* YSbO4 (P-1): r2SCAN meta-GGA total magnetic moment per formula unit 0.00 μB
* RuCo4Ga3 (P4/mmm): PBEsol+SOC (remark: doubtful; another spin order may be lower) total magnetic moment per formula unit 1.05 μB